At the r2SCAN+rVV10 level, Bi3SbS6 (space group Pmc21) shows an energy per unit area required to peel a layer from the bulk of 34.5 meV/Å² and an exfoliation energy excluding the vdW contribution of 18.1 meV/Å².
According to r2SCAN+rVV10, MgSbS2Br (space group C2/m) has an energy per unit area required to peel a layer from the bulk of 44.2 meV/Å², an exfoliation energy E_exf of 163 meV atom⁻¹ and an exfoliation energy of the unrelaxed monolayer of 61.5 meV/Å².
At the r2SCAN+rVV10 level, GaTe (space group C2/m) shows an energy per unit area required to peel a layer from the bulk of 14.6 meV/Å², an exfoliation energy E_exf of 59 meV atom⁻¹, a monolayer IP of 5.23 eV and a depth of the monolayer conduction band minimum below the vacuum level of 3.40 eV.
At the r2SCAN+rVV10 level, Nb2PtSe7 (space group C2/m) shows an energy per unit area required to peel a layer from the bulk of 23.7 meV/Å², an exfoliation energy E_exf of 79 meV atom⁻¹, a monolayer DOS at E_F of 0.15 per eV per atom, a single-layer band overlap of 0.03 eV and a monolayer work function of 5.29 eV.
According to rev-vdW-DF2, CdI2-type SiS2 has an energy per unit area required to peel a layer from the bulk of 19.13 meV/Å².
At the r2SCAN+rVV10 level, ZrTiTe4 (space group P2/m) shows an energy per unit area required to peel a layer from the bulk of 22.12 meV/Å².
At the r2SCAN+rVV10 level, C4H6FKN2O6S (space group P-1) shows an energy per unit area required to peel a layer from the bulk of 24.2 meV/Å², an exfoliation energy E_exf of 30 meV atom⁻¹, a monolayer IP of 6.47 eV and a depth of the monolayer conduction band minimum below the vacuum level of 1.77 eV.
At the r2SCAN+rVV10 level, Ca2N (space group P-3m1) shows an energy per unit area required to peel a layer from the bulk of 76.2 meV/Å², an exfoliation energy E_exf of 282 meV atom⁻¹, an exfoliation energy from a more stable stacking of 77.1 meV/Å², a monolayer DOS at E_F of 0.49 per eV per atom and a monolayer work function of 3.77 eV.
At the r2SCAN+rVV10 level, Ba6PtP2 (space group C2/m) shows an energy per unit area required to peel a layer from the bulk of 35.3 meV/Å², an exfoliation energy E_exf of 217 meV atom⁻¹, a monolayer DOS at E_F of 0.94 per eV per atom, a monolayer work function of 2.71 eV and an overall nucleus-to-nucleus thickness of the 2D sheet of 3.47 angstrom.
At the r2SCAN+U+rVV10 level, FeF4 (space group P21/c) shows an energy per unit area required to peel a layer from the bulk of 14.5 meV/Å², an exfoliation energy E_exf of 37 meV atom⁻¹, a monolayer IP of 10.48 eV and a depth of the monolayer conduction band minimum below the vacuum level of 8.71 eV.
According to r2SCAN+rVV10, Bi2Se3 (space group C2/m) has an energy per unit area required to peel a layer from the bulk of 23.5 meV/Å², an exfoliation energy E_exf of 96 meV atom⁻¹ and a monolayer IP of 5.82 eV.
According to r2SCAN+rVV10, TlRhF6 (space group C2/m) has an energy per unit area required to peel a layer from the bulk of 22.1 meV/Å², an exfoliation energy E_exf of 74 meV atom⁻¹ and a monolayer IP of 7.43 eV.